tetragonal TiWAl₂Co₂ (#115); PET-OMat-S (machine-learned potential); cell volume 161.5 Å³; number of formula units Z 2
trigonal BaVBiO₆ (#149); hybrid DFT (HSE06); cell volume 139.7 Å³; number of atoms in the cell 9
orthorhombic Hf₂NbNi₆Ga₃ (#71); DFT (r2SCAN); cell volume 323.3 Å³; number of atoms in the cell 24
zinc-blende ZnSe (F-43m); DFT (PBEsol); cell volume (Z = 4) 178.7 Å³
trigonal SrMg₂As₂ (#164); DFT (LDA); cell volume (Z = 1) 120.5 Å³
monoclinic Cs₂KInCl₄ (#10); DFT (r2SCAN); cell volume 296.4 Å³; number of atoms in the cell 8; volume per atom 37.05 Å³
Ta5Sb4 (I4/m); DFT (PBE); cell volume (18 atoms) 383.0 Å³
cubic LaAlF₆ (#225); BEEF-vdW; cell volume 587.8 Å³; number of atoms in the cell 32
tetragonal SmBi₂O₄Br (#123); DFT (PBEsol); cell volume (8 atoms) 138.7 Å³
Mg3Pt5Be (P-62m); DFT (r2SCAN); cell volume 132.8 Å³; number of formula units Z 1
tetragonal HfAuGeSi (#129); PET-MAD-S 1.6 (machine-learned potential); cell volume (8 atoms) 138.6 Å³
trigonal TlAcSnCl₆ (#143); r²SCAN+rVV10; cell volume (Z = 1) 244.6 Å³
W2IrNi (Pmm2); DFT (PBE); cell volume (4 atoms) 57.61 Å³
MnSb2O6 (P42/mnm); DFT (PBEsol) (remark: not the ground state); cell volume 211.2 Å³; number of formula units Z 2
orthorhombic ZrTiN (#31); BLYP; cell volume (6 atoms) 89.21 Å³; volume per atom 14.87 Å³
tetragonal LiRaAgAs₂ (#119); DFT (PBEsol); cell volume 227.6 Å³; number of formula units Z 2